Computed values

DFT-r2SCAN gives Zr2HfN3 in P-3m1 a formation energy from the elements of -1.93 eV/atom.